{"compound": "Co1 Cr4 Te8", "space_group": "P-3m1", "method": "DFT-r2SCAN", "Co 3d PDOS at E_F (states/eV/Co atom)": 0.18, "Cr 3d PDOS at E_F (states/eV/Cr atom)": 0.27, "Te 5s PDOS at E_F (states/eV/Te atom)": 0.015, "Te 5p PDOS at E_F (states/eV/Te atom)": 0.34}
{"compound": "Cu2 Hf1 Ti1", "space_group": "Pmmn", "method": "DFT-r2SCAN", "plasma energy [eV]": 3.41, "rms band velocity at the Fermi level [×10⁵ m/s]": 3.61, "resistivity–mean free path product (ρλ) [×10⁻¹⁶ Ω m²]": 17.3, "minimum plasma frequency [eV]": 3.07, "maximum plasma frequency [eV]": 3.87, "best-axis ρλ [×10⁻¹⁶ Ω m²]": 15.4}
{"compound": "Au4 Ba1 Mg4", "space_group": "P4₂/nmc", "method": "DFT-r2SCAN", "Ba 5d PDOS at E_F (states/eV/Ba atom)": 0.63, "Au 5d PDOS at E_F (states/eV/Au atom)": 0.037}
{"compound": "Pt2Mo-type VNi₂", "system": "Ni 2p XPS peak, reference: NiAl, in space group 221", "method": "DFT-r2SCAN", "binding energy E_B (E_F = 0) [eV]": 852.57, "core-level shift [eV]": -0.23, "initial-state contribution to the core-level shift [eV]": 0.06, "relaxation contribution to the binding energy shift [eV]": -0.29}
{"compound": "Bi1 Mg14 Sb1", "space_group": "P-6m2", "method": "DFT-r2SCAN", "plasma energy [eV]": 4.78, "rms band velocity at the Fermi level [×10⁵ m/s]": 7.41, "resistivity–mean free path product (ρλ) [×10⁻¹⁶ Ω m²]": 16.9, "minimum plasma frequency [eV]": 4.15, "maximum plasma frequency [eV]": 5.83, "best-axis ρλ [×10⁻¹⁶ Ω m²]": 12.2}
{"compound": "La1 Sb3 Te6", "space_group": "P2₁/m", "method": "r2SCAN+rVV10", "slope of E_g versus pressure [meV/GPa]": -19.3, "computed change in band gap per unit volumetric strain [eV]": 0.54, "computed volume deformation potential of the minimum direct band gap [eV]": -0.25, "inverse volume compressibility [GPa]": 28.0}
{"compound": "Cu1 Ge1 La3 Se7", "space_group": "P6₃", "system": "V_Ge", "method": "DFT-HSE06", "(2-/4-) CTL above the VBM [eV]": 1.63, "(2-/4-) CTL below the CBM [eV]": 0.51}
{"compound": "scheelite HoVO₄", "system": "temp. 600 K", "method": "DFT-r2SCAN", "lattice component of thermal conductivity (κ_l) [W/m·K]": 3.5, "lattice thermal conductivity without isotope scattering [W/m·K]": 3.5, "lattice contribution to the thermal conductivity with 100 nm grains [W/m·K]": 2.9, "lattice component of thermal diffusivity [mm²/s]": 1.1, "volumetric heat capacity at constant volume [MJ/(m³ K)]": 3.25, "heat-capacity-weighted anharmonic linewidth (% of frequency)": 3.6}